compound & symmetry & theory & result \\
\hline
hexagonal NbWO$_{4}$ & No. 187 & PBE+D3(BJ) & unit cell volume 71.40 Å³; number of formula units Z 1 \\
rhombohedral AlScIn$_{2}$As$_{4}$ & No. 160 & PET-OMAD-S (machine-learned potential) & unit cell volume (hexagonal axes, Z = 3) 640.6 Å³ \\
rhombohedral Rb$_{2}$NiC$_{2}$O$_{6}$ & No. 166 & r²SCAN+U & unit-cell volume (hexagonal axes, 33 atoms) 428.0 Å³; volume per atom 12.97 Å³ \\
orthorhombic Mn$_{2}$GeSe$_{5}$ & No. 20 & HSE06+D3 & cell volume V 750.1 Å³; number of atoms in the cell 32 \\